RbCuMnS2 (I-4m2) by LDA (remark: other calculations of this phase find no net moment) => net magnetic moment 5.0 μB/formula unit
Mn4Co8Al2SnSi (C2/m) by HSE (remark: another spin order may be lower) => net magnetic moment 26.51 μB/formula unit